First-principles data

Calculations on the (1 1 1) surface plane of indium titanium oxide In<sub>2</sub>Ti<sub>2</sub>O<sub>7</sub> (C2/m) with r²SCAN yield a surface energy of 1.09 J/m².

With GGA-PBEsol, we obtain for InAl3N4 (P3m1) (+2.4% biaxial strain in the (0001) plane) an energy relative to the unstrained cell of 14.52 meV/atom and a mean in-plane stress, positive in tension of 8.046 GPa.

Calculations on the thallium thorium chloride Tl<sub>3</sub>ThCl<sub>7</sub> (Cm) with r2SCAN shifted to the HSE06 gap+SOC yield a refractive index at long wavelengths of 1.97, an electronic permittivity of 3.88, a refractive index at 589 nm of 2.03, a birefringence at long wavelengths of 0.025, a birefringence at 589 nm of 0.029 and a Abbe number of 23.

Calculations on F<sub>Te</sub> in Ag<sub>2</sub>CdGeTe<sub>3</sub>Se (Cm) (crystallographic site 4b, atomic coordinates (0.12, 0.23, 0.73)) with r2SCAN+rVV10 with HSE06 band edges yield a transition level above valence band (+1/-1) of 0.47 eV and a transition level below conduction band (+1/-1) of 0.16 eV.

With r²SCAN, we obtain for the gallium aluminum phosphide GaAl<sub>2</sub>P<sub>3</sub> (P3m1) (-3.6% isotropic strain within the (0001) plane) a lowest optical phonon at the zone centre (negative if imaginary) of 85.66 cm⁻¹, a mean lattice thermal conductivity at 300 K of 55.41 W/(m K), a lattice thermal conductivity across the c axis at 300 K of 62.35 W/(m K), a lattice thermal conductivity along the c axis at 300 K of 41.53 W/(m K) and a mean lattice thermal conductivity at 300 K with a single isotope of each element of 57.16 W/(m K).

Calculations on Ge<sub>Zr</sub> in baddeleyite (ZrO<sub>2</sub>) with r²SCAN yield a metastable transition level above valence band (0/-1) of 3.24 eV and a metastable transition level above valence band (-1/-2) of 2.84 eV.

Calculations on Ga<sub>2</sub>SeS (P2/m) with CAM-B3LYP yield a calculated band gap of 4.70 eV.

With r²SCAN, we obtain for Ag<sub>2</sub>SiP<sub>2</sub> (I-42d) an elastic constant (C11) of 165 GPa, an elastic constant (C12) of 45.2 GPa, an elastic constant (C13) of 71.8 GPa, an elastic constant (C33) of 142 GPa, an elastic constant (C44) of 46.2 GPa and an elastic constant (C66) of 26.6 GPa.

With r²SCAN, we obtain for the (0001) surface plane of lithium beryllium antimonide LiBeSb (P6<sub>3</sub>mc) a surface energy of 0.52 J/m².

Calculations on the potassium antimonide KSb (P2<sub>1</sub>/c) with r²SCAN yield a shear modulus of 8 GPa and a Young's modulus of 20 GPa.

With LDA, we obtain for the molybdenum tin lead oxide Mo<sub>4</sub>SnPb<sub>3</sub>O<sub>16</sub> (R3) (remark: doubtful: it includes the strain energy of another functional's geometry) an energy of mixing from MoSnO4 and MoPbO4 in the P213 structure of -3.967 meV/atom.

Calculations on IrSbSe (P2<sub>1</sub>/c) with r2SCAN+SOC yield a valence spin splitting of 0.00 meV, a valence spin splitting coefficient α of 0.00 eV Å, a conduction spin splitting of 0.00 meV and a conduction spin splitting coefficient α of 0.00 eV Å.

With HSE, we obtain for Ca<sub>6</sub>Si<sub>2</sub>O (P2<sub>1</sub>/c) a calculated least direct gap of 1.15 eV and a calculated band gap with spin-orbit coupling of 0.77 eV.

Calculations on Ti5NbN6 (P-3m1) with AM05 (remark: doubtful: it includes the strain energy of another functional's geometry) yield a formation energy of -1.94 eV per atom.

With r²SCAN, we obtain for the uranium ruthenium platinum silicide U<sub>2</sub>RuPt<sub>3</sub>Si<sub>4</sub> (P-4m2) a plasma frequency of 1.40 eV, a rms Fermi velocity of 2.10 ×10⁵ m/s, a resistivity times mean free path of 57.5 ×10⁻¹⁶ Ω m², a lowest plasma frequency of 1.15 eV, a highest plasma frequency of 1.51 eV and a resistivity times mean free path along best axis of 50.4 ×10⁻¹⁶ Ω m².

Calculations on S on Si's site next to interstitial Ni in diamond cubic Si (Fd-3m) with r²SCAN (remark: S_Si–Ni_i(-1) has rearranged away from the named sites; S_Si–Ni_i(-2) has rearranged away from the named sites; at or just beyond a band edge in HSE06) yield a transition level above valence band (-1/-2) of 0.96 eV.